Sr2S3 [I41md] / DFT-PBEsol / unit-cell volume: 482.9 Å³ / number of atoms in the cell: 20 / volume per atom: 24.14 Å³
SrAg2C2O6 [P-3] / rev-vdW-DF2 / unit-cell volume (11 atoms): 158.2 Å³
Al3GaO6 (aluminum gallium oxide) [R3, No. 146] / MACE-MPA-0+D3(BJ) (machine-learned potential) / unit-cell volume (hexagonal axes): 266.1 Å³ / number of formula units Z: 3 / volume per atom: 8.869 Å³
SBr3Cl [Pmn21] / r2SCAN+rVV10 / unit-cell volume: 317.1 Å³ / number of formula units Z: 2
AgCNS [Pnnm, No. 58] / DFT-PBEsol / unit-cell volume: 313.2 Å³ / number of atoms in the cell: 16
La-Rh-Pd compound La3Rh8Pd [R-3m, No. 166] / DFT-r2SCAN / unit-cell volume (hexagonal axes): 655.2 Å³ / number of atoms in the cell: 36
Lu2PdCu [Pmc21] / PET-OMat-S (machine-learned potential) / unit-cell volume: 164.7 Å³ / number of atoms in the cell: 8 / volume per atom: 20.59 Å³
Ba-La compound BaLa [Cmmm, No. 65] / DFT-PBEsol / unit-cell volume (Z = 2): 170.6 Å³
Hf4NbC4N [C2/m, No. 12] / DFT-r2SCAN / unit-cell volume (Z = 2): 241.0 Å³
MoGa2Si (molybdenum gallium silicide) [C2, No. 5] / DFT-r2SCAN / unit-cell volume (Z = 40): 2526 Å³
rutile CrO2 [P42/mnm] / WC / unit-cell volume (6 atoms): 55.93 Å³ / volume per atom: 9.321 Å³
NbSi3C4 [R3m, No. 160] / DFT-PBEsol / unit-cell volume (hexagonal axes): 270.0 Å³ / number of formula units Z: 3
Li-Bi compound Li5Bi6 [Immm, No. 71] / r2SCAN+rVV10 / unit-cell volume (Z = 2): 546.0 Å³
Sr3Sc3In2C2 [P-4m2] / DFT-PBEsol / unit-cell volume: 237.4 Å³ / number of formula units Z: 1
ordered Ti0.5Zr0.5S2 [C2/c, No. 15] / HSE06+D3 / unit-cell volume: 509.1 Å³ / number of atoms in the cell: 24
HfTiNb4S18 [Pm] / vdW-DF-cx / unit-cell volume: 430.1 Å³ / number of formula units Z: 1